Calculated properties

| crystal | space group | method | energy separation between the two highest valence bands [eV] |
|---|---|---|---|
| PtPd2Ba4O10 | P21/c, monoclinic | r2SCAN meta-GGA | 0.00 |
| C11H13Cl2N3OPt | P-1, triclinic | r2SCAN+rVV10 | 0.02 |
| SnGaBrCl2 | P21/m, monoclinic | r2SCAN+rVV10 | 0.09 |
| Ca2(SO4)(OH)2 | C2/c | r2SCAN meta-GGA | 0.00 |
| InGeTaO6 | P-31c, trigonal | r2SCAN meta-GGA | 0.00 |
| Zn2P2S6 | R-3 | r2SCAN+rVV10 | 0.35 |
| Cs3As2F9 | P-3m1, trigonal | r2SCAN meta-GGA | 2.80 |
| V3AgO8 | C2/m, monoclinic | r2SCAN meta-GGA | 0.65 |
| Bi2SrB4O10 | P-1, triclinic | r2SCAN meta-GGA | 0.09 |
| AgInSe2O8 | C2/m, monoclinic | r2SCAN meta-GGA | 0.23 |
| AlAgSeS | I212121, orthorhombic | r2SCAN meta-GGA | 0.12 |
| CoInTeO6 | P312 | r2SCAN+U | 0.10 |
| KSbP2O8 | R-3, rhombohedral | r2SCAN meta-GGA | 0.00 |
| C15H10F2N2O5 | Pc, monoclinic | r2SCAN+rVV10 | 0.00 |
| AgAlS2O8 | C2/m, monoclinic | r2SCAN meta-GGA | 0.30 |
| DyP5 | P21/m, monoclinic | r2SCAN meta-GGA | 0.19 |